Simulation summary

Crystal  Space group  Functional  Remark  Result
potassium hexafluoromolybdate(III) (K3MoF6)  P2_1/c, #14  r²SCAN+U  -  unit cell volume (Z = 2) 348.8 Å³; volume per atom 17.44 Å³
MgIn2GeN4  I-42m  DFT (PBEsol)  -  unit cell volume 217.0 Å³; number of atoms in the cell 16; volume per atom 13.57 Å³
Pt2V  Cmcm, #63  DFT (r2SCAN)  -  unit cell volume (12 atoms) 175.0 Å³
NiCoFe2  Pmma, #51  DFT (PBEsol)  -  unit cell volume (Z = 4) 171.7 Å³; volume per atom 10.73 Å³
CuZrSi2  P4/nmm, #129  DFT (PBEsol)  -  unit cell volume 120.7 Å³; number of formula units Z 2
TaCoW2  F-43m  SevenNet-0 (machine-learned potential)  not the ground state  unit cell volume (Z = 4) 244.8 Å³
Ga3YTe4  I422, #97  DFT (r2SCAN)  -  unit cell volume (Z = 2) 431.8 Å³
Hf2SrCaO6  P4/mmm, #123  DFT (PBEsol)  -  unit cell volume 135.7 Å³; number of formula units Z 1